Computed values

formula	space group	theory	bandgap difference (lowest direct − fundamental, DD-r2SCANH) [eV]
Zn3O(SO4)2	P21/m	DD-r²SCANH with spin-orbit coupling	0.00
delafossite CuInO2	R-3m	DD-r²SCANH with spin-orbit coupling	0.93
As16S17	No. 1	DD-r²SCANH with spin-orbit coupling	0.00
AsIO5	No. 9	DD-r²SCANH with spin-orbit coupling	0.05